Calculated properties

When Fe2Co3Au3 (space group P-4m2) is calculated with revTPSS (remark: another spin order may be lower), the total magnetic moment is 11.25 μB/formula unit.
When Sr2PtAlO6 (space group R-3m) is calculated with r2SCAN meta-GGA, the total magnetic moment is 1.0 μB/formula unit.
We ran DFT-LDA on MnSb2 (space group Pnnm, orthorhombic) and found that its total magnetic moment is 1.00 μB/formula unit.
We ran vdW-DF-cx on 2H-MoS2 (space group P6_3/mmc, hexagonal) and found that its total magnetic moment is 0.00 μB/formula unit.
We ran r2SCAN meta-GGA on AlAgMn2 (space group Fm-3m, cubic) (remark: the magnetic order is undecided) and found that its total magnetic moment is 7.93 μB/formula unit.
When Mo3Nb4Ta5B4C8 (space group Amm2, orthorhombic) is calculated with r2SCAN meta-GGA, the total magnetic moment is 0.00 μB/formula unit.
When GaPd2La3 (space group Cmcm, orthorhombic) is calculated with r2SCAN meta-GGA, the total magnetic moment is 0.00 μB/formula unit.
We ran r2SCAN meta-GGA on Hf2ZrN4 (space group I-42d) and found that its total magnetic moment is 0.00 μB/formula unit.
We ran r2SCAN+rVV10 on Cu3GeTe4 (space group I-42m, tetragonal) and found that its total magnetic moment is 0.00 μB/formula unit.
When FeRu2Si (space group Fm-3m, cubic) is calculated with DFT (PBEsol), the total magnetic moment is 3.70 μB/formula unit.
We ran r2SCAN meta-GGA on FeHfSb (space group P6_3mc, hexagonal) (remark: another spin order may be lower) and found that its total magnetic moment is 1.26 μB/formula unit.
We ran r2SCAN+SOC on Al3Fe2Ru (space group P4/mmm, tetragonal) (remark: other calculations of this phase find no net moment) and found that its total magnetic moment is 3.10 μB/formula unit.
When Ba2LaRuO6 (space group P-1) is calculated with r2SCAN+SOC (remark: not the ground state), the total magnetic moment is 2.99 μB/formula unit.
We ran PBEsol+U on ilmenite-type SnMnO3 and found that its total magnetic moment is 0.00 μB/formula unit.
When Ni2CoPtB2 (space group Fmm2, orthorhombic) is calculated with MS2 (remark: another spin order may be lower), the total magnetic moment is 1.32 μB/formula unit.
When Ti2GaNaO6 (space group Cmcm, orthorhombic) is calculated with r2SCAN+rVV10, the total magnetic moment is 0.00 μB/formula unit.
When FeMg5S6 (space group C2/m, monoclinic) is calculated with r2SCAN meta-GGA (remark: another spin order may be lower), the total magnetic moment is 4.00 μB/formula unit.
We ran r2SCAN meta-GGA on CdGa2Te2Se2 (space group C2) and found that its total magnetic moment is 0.00 μB/formula unit.
When CrSc3Mg2S8 (space group R-3m, rhombohedral) is calculated with r2SCAN meta-GGA, the total magnetic moment is 0.00 μB/formula unit.
We ran r2SCAN+rVV10 on Sr2Sc2B4O11 (space group P-1, triclinic) and found that its total magnetic moment is 0.00 μB/formula unit.
When Rh3Cr (space group Pm-3m, cubic) is calculated with DFT-LDA (remark: other calculations of this phase find no net moment), the total magnetic moment is 1.04 μB/formula unit.
We ran r2SCAN+U on AlNi2Mg3Li2O8 (space group P-1, triclinic) and found that its total magnetic moment is 3.00 μB/formula unit.
When TaBa3As3Se (space group R3m, rhombohedral) is calculated with r2SCAN+rVV10, the total magnetic moment is 0.00 μB/formula unit.
We ran HSE06 hybrid DFT on In3AlP4 (space group I-42m) and found that its total magnetic moment is 0.00 μB/formula unit.